* Ti12Mn12C5 in F-43m: DFT (r2SCAN) (remark: the magnetic order is undecided) largest atomic moment 3.14 μB, magnetisation 0.30 T, size of the spin polarisation at Fermi level 29 %
* Fe8Ga in I4/mmm: DFT (r2SCAN) largest atomic moment 2.78 μB, magnetisation 2.26 T, size of the spin polarisation at Fermi level 41 %, lead of parallel spins over the best other order 219 meV per magnetic atom